Simulation summary

When Cd$_5$Mg$_2$CaLi$_2$ (space group P4/mmm, No. 123) is calculated with r2SCAN, from the optical spectrum, the Drude plasma frequency is 6.53 eV.
We ran r2SCAN on NaNO$_3$ (space group Ccc2, No. 37) and found that its formation enthalpy is -0.9 eV per atom. Experiment gives NaNO3 (R-3c) a formation enthalpy of -467.9 kJ/mol (298 K).
We ran SevenNet-l3i5 (machine-learned potential) on TaMo$_2$C$_2$N (space group P$\bar{3}$m1, No. 164) and found that its volume is 11 Å3/atom.
We ran HSE06 on chalcopyrite GaLiTe$_2$ and found that its computed bandgap is 2.4 eV. Measurements on it find a band gap of 2.41 eV (chalcopyrite, single crystal, 298 K).
We ran PBEsol on CaPtSi (space group I41md) and found that its crystallographic density D$_x$ is 7.14 g/cm3 and its DOS at the Fermi level is 0.45 per eV per atom.
We ran r2SCAN on TaOF3 (space group Cmcm) and found that its clamped-ion dielectric permittivity ε(∞) is 3.11.
When SCl$_3$F$_3$ (space group I$\bar{4}$, No. 82) is calculated with r2SCAN+D4, the formation enthalpy is -1.0 eV per atom.
We ran r2SCAN on GaZnLa (space group Pnma, No. 62) and found that its shear modulus μ is 43 GPa and its modulus of elasticity in tension is 104 GPa.